Computed values

Task: estimate the PBEsol result for BaRh3B2 (P6/mmm).
Answer: cell volume 82.47 Å³ and number of atoms in the cell 6

Task: estimate the PET-OMat-S+D3(BJ) (machine-learned potential) result for CdZnTe2 (P3m1).
Answer: cell volume 251.1 Å³ and number of formula units Z 2

Q: What does r2SCAN give for MnNi6 (R-3m)?
A: The cell volume (hexagonal axes) is 231.8 Å³, the number of atoms in the cell is 21 and the volume per atom is 11.04 Å³.

Task: estimate the r2SCAN result for Y5SnTe4 (I4/m).
Answer: cell volume 592.6 Å³ and number of formula units Z 2

Q: What does PET-OMat-S (machine-learned potential) give for TaNbCN (P3m1)?
A: The cell volume (Z = 3) is 137.5 Å³.

Task: estimate the PBEsol result for Ca3Sc4O9 (C2/m).
Answer: cell volume (Z = 2) 382.4 Å³ and volume per atom 11.95 Å³

Task: estimate the r2SCAN+SOC result for Si3Ge2Sn (P3m1).
Answer: cell volume 278.6 Å³ and number of formula units Z 2

Task: estimate the PBEsol result for SrIrNi (Imma).
Answer: cell volume 208.3 Å³ and number of atoms in the cell 12

Task: estimate the PBEsol result for ordered Mg0.2Hg0.8S0.6Te0.4 (R3m).
Answer: cell volume (hexagonal axes, 30 atoms) 860.6 Å³

Q: What does r2SCAN+rVV10 give for Tl2Mg2US6 (C2/m)?
A: The cell volume (22 atoms) is 544.1 Å³.

Task: estimate the HSE06 result for PbHo2O2 (I4/mmm).
Answer: cell volume (10 atoms) 203.0 Å³ and volume per atom 20.30 Å³

Task: estimate the PET-OMAD-S (machine-learned potential) result for W4Nb (R-3m).
Answer: cell volume (hexagonal axes) 240.4 Å³ and number of atoms in the cell 15

Q: What does MACE-MPA-0 (machine-learned potential) give for CdZnMn4O8 (F222) (remark: doubtful)?
A: The cell volume is 678.0 Å³ and the number of formula units Z is 4.

Q: What does r2SCAN give for Sm3NbO4S3 (Pna21)?
A: The cell volume is 736.1 Å³, the number of formula units Z is 4 and the volume per atom is 16.73 Å³.

Q: What does PET-MAD-S 1.6 (machine-learned potential) give for GeTeO4 (Cmmm)?
A: The cell volume (Z = 2) is 143.0 Å³.

Q: What does PBE+D3(BJ) give for LaScTe3 (P3m1)?
A: The cell volume (Z = 1) is 189.3 Å³.

Task: estimate the GFN1-xTB (tight binding) result for SiGe5 (P21/m).
Answer: cell volume (12 atoms) 287.3 Å³

Q: What does CHGNet 0.3.0 (machine-learned potential) give for delta-AuSn?
A: The cell volume (Z = 2) is 96.06 Å³.

Task: estimate the MACE-MPA-0 (machine-learned potential) result for CoIrPt2Cu2 (C2/m).
Answer: cell volume 164.4 Å³ and number of formula units Z 2

Q: What does PBE give for Fe4SbP10 (R3m)?
A: The cell volume (hexagonal axes, Z = 3) is 754.6 Å³.

Q: What does r2SCAN+rVV10 give for BiRuF7 (Pnma)?
A: The cell volume (36 atoms) is 478.4 Å³ and the volume per atom is 13.29 Å³.

Q: What does SevenNet-0 (machine-learned potential) give for Ir2GeSi (Fm-3m)?
A: The cell volume is 229.6 Å³ and the number of formula units Z is 4.

Q: What does r2SCAN+rVV10 give for Cs2PuCl6 (P-3m1)?
A: The cell volume is 282.8 Å³, the number of atoms in the cell is 9 and the volume per atom is 31.42 Å³.

Q: What does r2SCAN give for ordered CuAlTe1.5S0.5 (C2)?
A: The cell volume is 397.8 Å³ and the number of atoms in the cell is 16.

Task: estimate the PET-OMAD-S (machine-learned potential) result for Al (Fm-3m).
Answer: cell volume (4 atoms) 64.73 Å³ and volume per atom 16.18 Å³

Q: What does EAM (force field) give for Pt2Ag (Cmcm)?
A: The cell volume (12 atoms) is 181.4 Å³.

Task: estimate the HSE06+D3 result for Mg7In8SnSe16S4 (P3m1).
Answer: cell volume (36 atoms) 873.4 Å³ and volume per atom 24.26 Å³

Task: estimate the r2SCAN result for ZrMn3Sb8 (R-3).
Answer: cell volume (hexagonal axes) 929.9 Å³, number of atoms in the cell 36 and volume per atom 25.83 Å³

Q: What does r2SCAN give for ScTa2C3 (R3m)?
A: The cell volume (hexagonal axes) is 210.4 Å³, the number of formula units Z is 3 and the volume per atom is 11.69 Å³.

Q: What does r2SCAN give for ScZrN (P-6m2)?
A: The cell volume (Z = 2) is 95.51 Å³.

Task: estimate the r2SCAN+rVV10 result for BaBAsS4 (Pnma).
Answer: cell volume 689.1 Å³ and number of formula units Z 4

Task: estimate the PBE result for RbAgC2N2 (R-3).
Answer: cell volume (hexagonal axes, Z = 9) 1492 Å³ and volume per atom 27.62 Å³